Calculated properties

crystal	space group	method	SOC-induced valence-band spin splitting [meV]	VB spin-splitting coefficient α [eV Å]	spin-orbit-induced spin splitting in the conduction band [meV]
NaAg2Be2F7 (sodium silver beryllium fluoride)	R32	r2SCAN with spin–orbit coupling	40	0.16	0.00